{"formula": "monoclinic S4Se2TaW2", "sg": "Cm, No. 8", "case": "2D sheet, layer count 1", "xc": "HSE06+D3(BJ)", "calculated band gap [eV]": 0.00}
{"formula": "tetragonal Cu2Pt9Rh", "sg": "P4/mmm, No. 123", "xc": "r²SCAN", "mean Bader charge (Rh) [e]": 0.33, "mean Bader charge (Pt) [e]": -0.15, "mean Bader charge (Cu) [e]": 0.49}